Calculated properties

Calculations on ordered Mg0.75Cd0.25O in Pmn21, No. 31 with r2SCAN meta-GGA yield a static dielectric constant of 6.6.